Simulation summary

Formula	Symmetry	Method	Result
Al1 Ga1 Se3	R3m, no. 160	r²SCAN+rVV10	unit cell volume (hexagonal axes) 343.8 Å³; number of atoms in the cell 15; volume per atom 22.92 Å³
WMo3Re4	Pmm2	DFT-r2SCAN	unit cell volume 122.6 Å³; number of formula units Z 1
Fe1 O8 Pb4 Ta1	Cmmm, no. 65	DFT-PBEsol	unit cell volume 400.7 Å³; number of formula units Z 2
wurtzite indium mononitride	P6_3mc, no. 186	PBEsol+D3(BJ)	unit cell volume 60.49 Å³; number of atoms in the cell 4